{"compound": "cubic Ga₂Ca₆O", "space_group": "Fm3̄m", "method": "r2SCAN", "unit cell volume [Å³]": 924.7, "number of formula units Z": 4}